Computed values

With r2SCAN, we obtain for BaCuAs (P63/mmc) a formation energy of -0.91 eV per atom.

With r2SCAN, we obtain for PtGa3 (Cmcm) a formation energy of -0.45 eV per atom.

With LDA, we obtain for BaPtAs2 (Cmcm) (remark: doubtful: it includes the strain energy of another functional's geometry) a formation energy of -0.90 eV per atom.

With r2SCAN+U, we obtain for TlV4O8 (Cm) a formation energy of -2.32 eV per atom.

With HSE06, we obtain for CdZn3O4 (P-4m2) a formation energy of -1.38 eV per atom.

Calculations on Li2Mn2GaTe5 (P1) with r2SCAN yield a formation energy of -0.65 eV per atom.

With r2SCAN+rVV10, we obtain for MgMo2Se7 (P1) a formation energy of -0.50 eV per atom.

Calculations on ordered Ta0.5Nb0.5Pt4 (P4/m) with r2SCAN yield a formation energy of -0.58 eV per atom.

Calculations on PdPt2RhSe4I2F2 (Pm) with rev-vdW-DF2 yield a formation energy of -0.57 eV per atom.

With r2SCAN+rVV10, we obtain for C11H11FO2 (P21) a formation energy of -0.22 eV per atom.

With r2SCAN, we obtain for Sn3Pb2S2Se3 (Imm2) a formation energy of -0.51 eV per atom.

Calculations on HT-TiPtGe (Pnma) with r2SCAN yield a formation energy of -0.84 eV per atom.

With PBEsol, we obtain for SrGa2O4 (Pnma) a formation energy of -2.22 eV per atom.

With HSE06, we obtain for BaSr2Be2O3TeSe (R3) a formation energy of -2.55 eV per atom.

With r2SCAN, we obtain for Fe5CoP3 (Amm2) a formation energy of -0.35 eV per atom.

With r2SCAN, we obtain for Sc3FeAl3Si2 (P-62m) a formation energy of -0.65 eV per atom.

Calculations on KCdSbBr6 (P312) with LDA yield a formation energy of -1.25 eV per atom.

Calculations on La2FeCuN (P4/mmm) with r2SCAN yield a formation energy of -0.59 eV per atom.

Calculations on SrV2O5 (Pmmn) with r2SCAN+U yield a formation energy of -2.81 eV per atom.

With r2SCAN+rVV10, we obtain for HfTaMoSe6 (C2) a formation energy of -1.06 eV per atom.

With PBEsol, we obtain for ZnGa2SnN4 (Pm) a formation energy of -0.27 eV per atom.

With TM, we obtain for iron monosilicide (FeSi) (P6/mmm) (remark: doubtful: it includes the strain energy of another functional's geometry) a formation energy of -0.36 eV per atom. In the lab, FeSi (P213) shows a formation enthalpy of -76.9 kJ/mol (298 K).

Calculations on Pd4Ag2ZnHg (P4/mmm) with PET-MAD-S 1.6 (machine-learned potential) yield a formation energy of -0.24 eV per atom.

Calculations on CeIr3Si2 (Imma) with r2SCAN yield a formation energy of -1.02 eV per atom.

With r2SCAN, we obtain for Li2Ti2VN5 (P21/c) a formation energy of -1.36 eV per atom.

With r2SCAN+rVV10, we obtain for EuGe2I6 (C2/m) a formation energy of -0.81 eV per atom.

With r2SCAN+rVV10, we obtain for ZnSnSiO5 (Pnma) a formation energy of -2.26 eV per atom.

With r2SCAN, we obtain for Li5Cu3Hf2Ti2O12 (C2) a formation energy of -2.58 eV per atom.

With r2SCAN, we obtain for Y3In4 (Immm) a formation energy of -0.57 eV per atom.

Calculations on CdZnSeS (P3m1) with r2SCAN yield a formation energy of -0.79 eV per atom.

Calculations on ReMo3S7Se (P3m1) with rVV10 yield a formation energy of -0.76 eV per atom.

Calculations on ordered Cd0.5Zn0.5Te (R3m) with r2SCAN+rVV10 yield a formation energy of -0.50 eV per atom.